Q: What does DFT (PBEsol) give for Sc₆HfZr (space group Pm) (1 + 1 superlattice)?
A: The volume is 23.1 Å³ per atom.

Q: What does DFT (r2SCAN) give for CdBe₃S₃Se (space group Pmm2)?
A: The Hill shear modulus is 43.65 GPa, the Young's modulus (Voigt–Reuss–Hill average) is 111.3 GPa, the ν (Hill average) is 0.275, the aggregate compressional wave velocity V_P is 6.148 km s⁻¹ and the shear sound speed (polycrystalline) is 3.423 km s⁻¹.

Task: estimate the DFT (r2SCAN) result for MnIr₇ (space group Fm3̄m).
Answer: Mn-site V_zz -1.71 ×10²¹ V/m², quadrupole asymmetry parameter for manganese 0.00, Mn quadrupolar coupling magnitude 13.7 MHz and highest ν_NQR(Mn) 4.10 MHz

Q: What does r2SCAN+SOC give for CuAuSe4 (space group P21/m) (remark: The undoped crystal's own electrons and holes change the coefficient by 10 μV/K or more up to 10¹⁹ per cm³ at 300 K, up to 10²⁰ at 600 K and up to 10²⁰ at 900 K, and the second set's often at heavier doping and lower temperature too. Those values, of which some even have their sign reversed, hang on the gap, and on giving electrons and holes the same relaxation time. r2SCAN usually makes a gap too narrow. HSE06 gives these bands a gap of 0.52 eV)?
A: The Seebeck coefficient α (undoped, direction of maximum σ, T = 600 K) is -181 μV/K, the Seebeck coefficient α (undoped, direction of maximum σ, T = 900 K) is -161 μV/K, the zero-doping Seebeck coefficient at room temperature in the second most conductive principal direction is 289 μV/K, the zero-doping Seebeck coefficient at 600 K in the second most conductive principal direction is 197 μV/K and the zero-doping Seebeck coefficient at 900 K in the second most conductive principal direction is 156 μV/K.

Task: estimate the WC result for ScY2AlN4 (space group P2/m) (remark: doubtful: it includes the strain energy of another functional's geometry).
Answer: E_form -1.65 eV per atom

Q: What does r2SCAN+U give for CaWSbO₆ (space group C2/c)?
A: The energy above the convex hull is 125 meV/atom and the density ρ is 6.09 g/cm^3.

Task: estimate the r2SCAN+rVV10 with HSE06 band edges result for the point defect Re_Mo in WMoSe₄ (space group P6̄m2).
Answer: zero-phonon transition energy for hole capture by the q = 0 defect 0.86 eV, d_FC (hole capture, initial charge state 0) 0.21 eV, ⟨ħω⟩ (h⁺ capture, initial q = 0) 19 meV, lower-bound Huang-Rhys factor for capture of a hole by the defect with charge 0 11.2, classical barrier height E_b for nonradiative h⁺ capture at q = 0 0.51 eV and PL band maximum ħω_max for radiative capture of a VBM hole in charge state 0 0.65 eV

Q: What does DFT (r2SCAN) give for Na₄Ce₃MnS₈ (space group R3̄m)?
A: The E_F-referenced center of mass of the occupied S 3p partial DOS is -2.65 eV.

Q: What does r2SCAN+rVV10 give for Fe₆AlSnC₂ (space group Fm3̄m)?
A: The magnetic moment is 1.13 μ_B/atom.

Q: What does MACE-MPA-0 (machine-learned potential) give for Rh₃CuAl₂ (space group P4/mmm)?
A: The Hill shear modulus is 96.49 GPa, the Young's modulus (Voigt–Reuss–Hill average) is 247.5 GPa, the c11 is 290.8 GPa, the c12 is 139.6 GPa, the c13 is 142.6 GPa and the c33 is 274.9 GPa.

Q: What does hybrid DFT (HSE06) give for langasite-type BTGS?
A: The calculated minimum direct band gap is 5.74 eV, the density ρ is 5.46 g/cm^3 and the formation energy ΔE_cp relative to the most competing phases is -17 meV/atom.

Q: What does DFT (PBEsol) give for Ta₃NbMo₂C₆ (space group P3m1)?
A: The wavenumber of the lowest-lying optical phonon at the Brillouin zone centre (negative if imaginary) is 79.01 cm⁻¹.

Task: estimate the DFT (r2SCAN) result for Zn₅O₄ (space group I4̄).
Answer: magnetic moment 0.00 μ_B/atom

Task: estimate the hybrid DFT (HSE06) result for the (100) facet of ullmannite-type BiIrSe (outermost layer BiSe, subsurface Ir, from the bulk band edges).
Answer: conduction band minimum below the vacuum level 4.04 eV

Task: estimate the DFT (r2SCAN) result for SrAl2O(BO3)2 (space group R32).
Answer: E_form -3.06 eV per atom

Task: estimate the DFT (r2SCAN) result for NiAg₂Au₈ (space group C2/m).
Answer: Fermi-level DOS projected onto Ni 3d orbitals (per eV per Ni atom) 1.42, Fermi-level DOS projected onto Ag 4d orbitals (per eV per Ag atom) 0.045 and Fermi-level DOS projected onto Au 5d orbitals (per eV per Au atom) 0.087

Q: What does DFT (r2SCAN) give for L21 Co₂HfAl?
A: The bulk modulus B_0 is 162 GPa.

Task: estimate the DFT (r2SCAN) result for NaZrO(PO₄) (space group C2/c).
Answer: conduction-band effective mass 1.90 mₑ

Task: estimate the DFT (r2SCAN) result for Sc₂TiO₅ (space group Cmcm).
Answer: static k value 21.4

Q: What does r2SCAN+SOC give for holes in CuHg₂InS₄ (space group Pmn2₁) (remark: The undoped crystal's own electrons and holes change the coefficient by 10 μV/K or more up to 10¹⁹ per cm³ at 300 K, up to 10²⁰ at 600 K and up to 10²⁰ at 900 K, and the second set's often at heavier doping and lower temperature too. Those values, of which some even have their sign reversed, hang on the gap, and on giving electrons and holes the same relaxation time. r2SCAN usually makes a gap too narrow. HSE06 gives these bands a gap of 0.73 eV)?
A: The Seebeck coefficient α for a doping density of 1e+18/cm³ at room temperature is -72 μV/K, the Seebeck coefficient α for a doping density of 1e+19/cm³ at room temperature is 102 μV/K, the Seebeck coefficient α for a doping density of 1e+20/cm³ at room temperature is 193 μV/K and the Seebeck coefficient α for a doping density of 1e+21/cm³ at room temperature is 73 μV/K.

Task: estimate the DFT (r2SCAN) result for Zr2IrSi (space group Amm2).
Answer: R(450 nm) 49 %, R(550 nm) 58 %, R(633 nm) 62 % and R(650 nm) 62 %

Task: estimate the DFT (r2SCAN) result for La2Cu2O2TeSe (space group P4mm).
Answer: dimensionless Fröhlich coupling strength for electrons 1.32, electron polaron stabilization energy 47 meV, electron polaron effective mass 0.71 mₑ, Fröhlich coupling constant α for holes 1.52, hole polaron stabilization energy 54 meV and polaron effective mass m_p* (holes) 0.92 mₑ

Q: What does r2SCAN+rVV10 give for the neutral point defect V_In in AgInSn (space group P2/m) (24-atom cell, from the pure elements)?
A: The formation energy is 0.78 eV.

Q: What does r2SCAN with HSE06 band edges give for the point defect Pm_Ga in Ga₇AlO₁₂ (space group P1̄) (site 2i at 0.28 0.04 0.04, in the growth that favours it most)?
A: The defect formation energy at the valence band maximum (q = +1) is 1.21 eV and the defect formation energy at the valence band maximum (q = 0) is 2.04 eV.